First-principles data

Formula  Space group  System  Functional  Surface EA [eV]
Ba2MgB2S6  C2/m  (001)-oriented surface, Ba-terminated, with 2 S beneath, from the bulk band edges  HSE06  2.4